Simulation summary

non-crystalline Si30.1Y8.5O38N23.3; HSE06 (remark: a learned potential made the glass); calculated E_g including tail states 4.267 eV
non-crystalline Si20.5Al15.8Ti2.3O45.4N16; HSE06 (remark: a learned potential made the glass); calculated E_g including tail states 3.563 eV
amorphous Si95Sc5 oxynitride with 33% N; r2SCAN (remark: a learned potential made the glass); calculated E_g including tail states 3.297 eV
non-crystalline Si14.9Mg11.4Ta9.3O64.4; HSE06 (remark: a learned potential made the glass); calculated E_g including tail states 5.132 eV
a-Si0.42Y0.41Ti0.09Sc0.08O1.21N0.36; HSE06 (remark: a learned potential made the glass); calculated E_g including tail states 3.876 eV
amorphous Si51La36Al13 oxynitride with 21% N; HSE06 (remark: a learned potential made the glass); calculated E_g including tail states 4.444 eV
non-crystalline Si25.8La9.1O65.2; HSE06 (remark: a learned potential made the glass); calculated E_g including tail states 5.843 eV
a-MgO-SiO2-Ta2O5 (molar ratio 51.9:40:8.1); HSE06 (remark: a learned potential made the glass); calculated E_g including tail states 5.238 eV
non-crystalline Si24.8Mg10.1Sc3.9O52.7N8.6; HSE06 (remark: a learned potential made the glass); calculated E_g including tail states 4.729 eV
amorphous Si45La36Ta19 oxide; HSE06 (remark: a learned potential made the glass); calculated E_g including tail states 5.490 eV